compound; space group; case; theory; remark; result
C10H8AgClN2; No. 15; n-type carriers; r²SCAN + SOC; "The undoped crystal's own electrons and holes change the coefficient by 10 μV/K or more up to 10¹⁸ per cm³ at 900 K, and the second set's often at heavier doping and lower temperature too. Those values hang on the gap, and on giving electrons and holes the same relaxation time. r2SCAN usually makes a gap too narrow. HSE06 gives these bands a gap of 2.67 eV; The electrons are so heavy that they may hop rather than move in bands, which the calculation assumes"; "absolute Seebeck coefficient S(T = 900 K) at doping level N = 1e+18 cm⁻³ -727 μV K⁻¹; absolute Seebeck coefficient S(T = 900 K) at doping level N = 1e+19 cm⁻³ -597 μV K⁻¹; absolute Seebeck coefficient S(T = 900 K) at doping level N = 1e+20 cm⁻³ -399 μV K⁻¹; absolute Seebeck coefficient S(T = 900 K) at doping level N = 1e+21 cm⁻³ -194 μV K⁻¹"
RbMgBO3; No. 198; n-type carriers; HSE06 + SOC; -; "absolute Seebeck coefficient S(T = 900 K) at doping level N = 1e+18 cm⁻³ -548 μV K⁻¹; absolute Seebeck coefficient S(T = 900 K) at doping level N = 1e+19 cm⁻³ -351 μV K⁻¹; absolute Seebeck coefficient S(T = 900 K) at doping level N = 1e+20 cm⁻³ -167 μV K⁻¹"
Sr2CaO3; No. 164; n-type carriers; HSE06 + SOC; -; "absolute Seebeck coefficient S(T = 900 K) at doping level N = 1e+18 cm⁻³ -660 μV K⁻¹; absolute Seebeck coefficient S(T = 900 K) at doping level N = 1e+19 cm⁻³ -462 μV K⁻¹; absolute Seebeck coefficient S(T = 900 K) at doping level N = 1e+20 cm⁻³ -268 μV K⁻¹; absolute Seebeck coefficient S(T = 900 K) at doping level N = 1e+21 cm⁻³ -102 μV K⁻¹"
alpha-bismuth; -; n-type carriers; HSE06 + SOC; -; "absolute Seebeck coefficient S(T = 900 K) at doping level N = 1e+18 cm⁻³ -25 μV K⁻¹; absolute Seebeck coefficient S(T = 900 K) at doping level N = 1e+19 cm⁻³ -37 μV K⁻¹; absolute Seebeck coefficient S(T = 900 K) at doping level N = 1e+20 cm⁻³ -103 μV K⁻¹; absolute Seebeck coefficient S(T = 900 K) at doping level N = 1e+21 cm⁻³ -120 μV K⁻¹"
RbCuO; No. 139; n-type carriers; r²SCAN + SOC; -; "absolute Seebeck coefficient S(T = 900 K) at doping level N = 1e+18 cm⁻³ -623 μV K⁻¹; absolute Seebeck coefficient S(T = 900 K) at doping level N = 1e+19 cm⁻³ -426 μV K⁻¹; absolute Seebeck coefficient S(T = 900 K) at doping level N = 1e+20 cm⁻³ -237 μV K⁻¹; absolute Seebeck coefficient S(T = 900 K) at doping level N = 1e+21 cm⁻³ -81 μV K⁻¹"
SrGa2Se2S2; No. 66; hole transport; r²SCAN + SOC; -; "absolute Seebeck coefficient S(T = 900 K) at doping level N = 1e+18 cm⁻³ 701 μV K⁻¹; absolute Seebeck coefficient S(T = 900 K) at doping level N = 1e+19 cm⁻³ 502 μV K⁻¹; absolute Seebeck coefficient S(T = 900 K) at doping level N = 1e+20 cm⁻³ 306 μV K⁻¹; absolute Seebeck coefficient S(T = 900 K) at doping level N = 1e+21 cm⁻³ 128 μV K⁻¹"
PrAsO4; I41/a; holes; hybrid DFT (HSE06); -; "absolute Seebeck coefficient S(T = 900 K) at doping level N = 1e+18 cm⁻³ 892 μV K⁻¹; absolute Seebeck coefficient S(T = 900 K) at doping level N = 1e+19 cm⁻³ 694 μV K⁻¹; absolute Seebeck coefficient S(T = 900 K) at doping level N = 1e+20 cm⁻³ 496 μV K⁻¹; absolute Seebeck coefficient S(T = 900 K) at doping level N = 1e+21 cm⁻³ 299 μV K⁻¹"
ordered CdTe0.5Se0.25S0.25; No. 121; n-type carriers; r²SCAN + SOC; -; "absolute Seebeck coefficient S(T = 900 K) at doping level N = 1e+18 cm⁻³ -354 μV K⁻¹; absolute Seebeck coefficient S(T = 900 K) at doping level N = 1e+19 cm⁻³ -180 μV K⁻¹; absolute Seebeck coefficient S(T = 900 K) at doping level N = 1e+20 cm⁻³ -66 μV K⁻¹"
Sr2PtTeO6; No. 12; hole transport; HSE06 + SOC; -; "absolute Seebeck coefficient S(T = 900 K) at doping level N = 1e+18 cm⁻³ 792 μV K⁻¹; absolute Seebeck coefficient S(T = 900 K) at doping level N = 1e+19 cm⁻³ 593 μV K⁻¹; absolute Seebeck coefficient S(T = 900 K) at doping level N = 1e+20 cm⁻³ 395 μV K⁻¹; absolute Seebeck coefficient S(T = 900 K) at doping level N = 1e+21 cm⁻³ 196 μV K⁻¹"
ZnBeS2; No. 115; n-type carriers; HSE06 + SOC; -; "absolute Seebeck coefficient S(T = 900 K) at doping level N = 1e+18 cm⁻³ -641 μV K⁻¹; absolute Seebeck coefficient S(T = 900 K) at doping level N = 1e+19 cm⁻³ -444 μV K⁻¹; absolute Seebeck coefficient S(T = 900 K) at doping level N = 1e+20 cm⁻³ -252 μV K⁻¹; absolute Seebeck coefficient S(T = 900 K) at doping level N = 1e+21 cm⁻³ -97 μV K⁻¹"
Ba3P3N7; P2/c; holes; r²SCAN + SOC; -; "absolute Seebeck coefficient S(T = 900 K) at doping level N = 1e+18 cm⁻³ 750 μV K⁻¹; absolute Seebeck coefficient S(T = 900 K) at doping level N = 1e+19 cm⁻³ 552 μV K⁻¹; absolute Seebeck coefficient S(T = 900 K) at doping level N = 1e+20 cm⁻³ 353 μV K⁻¹; absolute Seebeck coefficient S(T = 900 K) at doping level N = 1e+21 cm⁻³ 155 μV K⁻¹"
CaRh2Ge2; No. 139; n-type carriers; HSE06 + SOC; -; "absolute Seebeck coefficient S(T = 900 K) at doping level N = 1e+18 cm⁻³ 1 μV K⁻¹; absolute Seebeck coefficient S(T = 900 K) at doping level N = 1e+19 cm⁻³ 1 μV K⁻¹; absolute Seebeck coefficient S(T = 900 K) at doping level N = 1e+20 cm⁻³ 1 μV K⁻¹; absolute Seebeck coefficient S(T = 900 K) at doping level N = 1e+21 cm⁻³ 2 μV K⁻¹"
stillwellite-type strontium borophosphate; -; n-type carriers; HSE06 + SOC; -; "absolute Seebeck coefficient S(T = 900 K) at doping level N = 1e+18 cm⁻³ -544 μV K⁻¹; absolute Seebeck coefficient S(T = 900 K) at doping level N = 1e+19 cm⁻³ -347 μV K⁻¹; absolute Seebeck coefficient S(T = 900 K) at doping level N = 1e+20 cm⁻³ -164 μV K⁻¹"
zeta-vanadia; -; n-type carriers; r²SCAN + SOC; -; "absolute Seebeck coefficient S(T = 900 K) at doping level N = 1e+18 cm⁻³ -715 μV K⁻¹; absolute Seebeck coefficient S(T = 900 K) at doping level N = 1e+19 cm⁻³ -517 μV K⁻¹; absolute Seebeck coefficient S(T = 900 K) at doping level N = 1e+20 cm⁻³ -318 μV K⁻¹; absolute Seebeck coefficient S(T = 900 K) at doping level N = 1e+21 cm⁻³ -120 μV K⁻¹"
K2PbBe2F8; No. 166; hole transport; HSE06 + SOC; -; "absolute Seebeck coefficient S(T = 900 K) at doping level N = 1e+18 cm⁻³ 829 μV K⁻¹; absolute Seebeck coefficient S(T = 900 K) at doping level N = 1e+19 cm⁻³ 631 μV K⁻¹; absolute Seebeck coefficient S(T = 900 K) at doping level N = 1e+20 cm⁻³ 432 μV K⁻¹; absolute Seebeck coefficient S(T = 900 K) at doping level N = 1e+21 cm⁻³ 230 μV K⁻¹"
CaZn7O8; No. 156; n-type carriers; HSE06 + SOC; -; "absolute Seebeck coefficient S(T = 900 K) at doping level N = 1e+18 cm⁻³ -471 μV K⁻¹; absolute Seebeck coefficient S(T = 900 K) at doping level N = 1e+19 cm⁻³ -277 μV K⁻¹; absolute Seebeck coefficient S(T = 900 K) at doping level N = 1e+20 cm⁻³ -110 μV K⁻¹"